rhombohedral K3Sm3ThSe8 (R-3m) / r2SCAN+rVV10 / hole eff. mass (ab plane): 0.69 m_0 / hole effective mass along the c axis: 7.2 m_0
BeMgGe2As4 (I-42m) / r2SCAN / formation enthalpy: -0.25 eV/atom
CuMg2V2O8 (P21/c), (10-1) surface, ending in O over O and O, from the bulk band edges / HSE06 / E_vac − E_VBM: 8.59 eV
monoclinic CaYRhGe2 (C2/m) / r2SCAN / ε″ (interband, 0.5 eV): 20 / ε″ (interband, 0.75 eV): 21 / ε″ (interband, 1 eV): 22 / ε″ (interband, 1.25 eV): 19 / ε″ (interband, 1.5 eV): 18 / ε″ (interband, 2 eV): 16
triclinic Li2ZnGeBr6 (P1) / r2SCAN+rVV10 / hull distance: 27 meV per atom / cohesive energy of the solid: 2.93 eV/atom / crystallographic density Dx: 3.93 g/cm³
trigonal B4N2PAs (P3m1) / r2SCAN / lattice constant a: 2.945 Å / unit-cell edge length c: 9.865 Å / crystallographic density Dx: 3.970 g/cm³ / avg. NN distance rNN: 1.712 Å / shortest bond length from As to its first coordination sphere: 1.916 Å / maximum distance from As to its first-shell neighbors: 2.062 Å
hexagonal Ga2O3 (P6_3/mmc), at 300 K / r2SCAN / frequency at 50% cumulative lattice thermal conductivity: 116 cm⁻¹ / frequency at 90% cumulative lattice thermal conductivity: 283 cm⁻¹
tetragonal Sr2PdAu3Ge4 (P-4m2) / r2SCAN / density of states at the Fermi energy including spin-orbit interaction: 0.45 per eV per atom